DFT results

Task: estimate the DFT-PBEsol result for full-Heusler NbFe2Al (Fm-3m).
Answer: cell volume V 199.9 Å³ and number of formula units Z 4

Task: estimate the DFT-PBEsol result for lucabindiite (KAs₄O₆Cl).
Answer: conventional cell volume 213.9 Å³ and number of atoms in the cell 12

Task: estimate the DFT-PBEsol result for Pd5AgSe (P4/mmm).
Answer: conventional cell volume 110.1 Å³ and number of atoms in the cell 7

Task: estimate the DFT-PBEsol result for indium gallium aluminum phosphide (In₄Ga₃AlP₈) (P4̄m2, #115).
Answer: unit cell volume 362.7 Å³ and number of atoms in the cell 16

Task: estimate the DFT (r2SCAN) result for indium aluminum phosphide (InAl₂P₃) (Cmc2₁, #36).
Answer: cell volume V (24 atoms) 529.2 Å³ and volume per atom 22.05 Å³

Q: What does CHGNet 0.3.0 (machine-learned potential) give for ZrOHCl (Pmm2, #25) (remark: doubtful: it relaxed to a cell whose proportions differ from the given one's by over 8%)?
A: The volume of the conventional unit cell is 56.13 Å³ and the number of atoms in the cell is 4.

Task: estimate the DFT-PBEsol result for ScBN₂ (R3, #146).
Answer: unit-cell volume (hexagonal axes) 417.9 Å³ and number of atoms in the cell 36

Task: estimate the DFT-PBEsol result for ZrSi₂C₃ (P6₃mc, #186).
Answer: volume of the conventional unit cell 145.8 Å³ and number of atoms in the cell 12

Q: What does DFT-PBEsol give for YScGeSiO₇ (P1, #1)?
A: The unit cell volume (Z = 1) is 138.4 Å³.

Task: estimate the DFT-PBEsol result for intermetallic InSn₂ (C2/m, #12).
Answer: unit-cell volume 157.5 Å³ and number of atoms in the cell 6

Task: estimate the rev-vdW-DF2 result for GeTe (F4̄3m, #216).
Answer: cell volume 300.6 Å³ and number of atoms in the cell 8

Q: What does DFT-PBE give for L12 InPt₃?
A: The cell volume is 66.32 Å³ and the number of atoms in the cell is 4.

Q: What does DFT-PBEsol give for NbCu3 (I4/mmm)?
A: The unit cell volume is 103.1 Å³ and the number of formula units Z is 2.

Q: What does hybrid DFT (HSE06) give for barium calcium tantalum sulfide (Ba₂CaTaS₆) (C2/m, #12)?
A: The unit cell volume is 512.2 Å³ and the number of atoms in the cell is 20.

Q: What does DFT-PBEsol give for Si2GeSn (R3m)?
A: The cell volume (hexagonal axes, 12 atoms) is 287.0 Å³.

Q: What does vdW-DF3-opt2 give for BiCu3S3 (P212121)?
A: The conventional cell volume (28 atoms) is 520.5 Å³.

Task: estimate the DFT (LDA) result for La₄Sb₃As (Pm3̄m, #221).
Answer: cell volume V 252.9 Å³ and number of formula units Z 1

Q: What does r2SCAN+rVV10 give for Sr₆Bi₂PSe (P2₁/c, #14)?
A: The volume of the conventional unit cell (20 atoms) is 738.4 Å³.

Task: estimate the DFT-PBEsol result for indium aluminum arsenide (In₅AlAs₆) (R3, #146).
Answer: unit-cell volume (hexagonal axes) 978.1 Å³ and number of atoms in the cell 36

Task: estimate the DFT-PBEsol result for HfZrO4 (Pmmn).
Answer: unit cell volume 131.3 Å³ and number of atoms in the cell 12

Task: estimate the DFT (r2SCAN) result for intermetallic TiMo (Cmmm, #65).
Answer: unit cell volume (Z = 10) 319.8 Å³

Q: What does DFT (LDA) give for indium gallium phosphide (In₂GaP₃) (Imm2, #44)?
A: The volume of the unit cell is 276.7 Å³ and the number of formula units Z is 2.

Task: estimate the rev-vdW-DF2 result for WNb3S7Se (P3m1).
Answer: unit-cell volume 231.9 Å³ and number of formula units Z 1

Q: What does r2SCAN+rVV10 give for calcium indium arsenide (CaInAs) (P4/nmm, #129)?
A: The cell volume (Z = 2) is 160.8 Å³.

Task: estimate the MACE-MPA-0 (machine-learned potential) result for W3FeCo4 (I4/mmm).
Answer: unit-cell volume 199.5 Å³ and number of atoms in the cell 16

Q: What does r2SCANh give for lead tin telluride (Pb₃SnTe₄) (Cmmm, #65)?
A: The cell volume (16 atoms) is 546.1 Å³.

Q: What does DFT-PBEsol give for gadolinium nitride (GdN) (Fm3̄m, #225)?
A: The unit cell volume is 119.4 Å³ and the number of atoms in the cell is 8.

Task: estimate the PET-OMat-S (machine-learned potential) result for Pb2TeS (R-3m).
Answer: volume of the unit cell (hexagonal axes) 372.2 Å³ and number of formula units Z 3

Task: estimate the hybrid DFT (HSE06) result for Sr₂Sb₂O₇ weberite.
Answer: unit cell volume 597.1 Å³ and number of atoms in the cell 44

Q: What does DFT (r2SCAN) give for gadolinium molybdenum oxide (Gd₂Mo₃O₁₂) (P4̄2₁m, #113)?
A: The volume of the conventional unit cell is 590.2 Å³ and the number of formula units Z is 2.

Q: What does DFT-PBEsol give for intermetallic SrAg₃Al₂ (P6/mmm, #191)?
A: The unit cell volume is 120.8 Å³ and the number of formula units Z is 1.

Q: What does rSCAN give for cubic LaH₂?
A: The unit-cell volume is 181.9 Å³ and the number of formula units Z is 4.